formula & symmetry & case & functional & result \\
\hline
Cu3Se2 & R32 & - & r²SCAN & B 71.9 GPa \\
IrPt$_{3}$ & Pm-3m, #221 & Rh replacing Ir, 1 in 8 & r²SCAN & a 3.914 Å; mean distance between the dopant and its 12 nearest neighbours 2.771 Å; relative change in volume per atom -0.100 % \\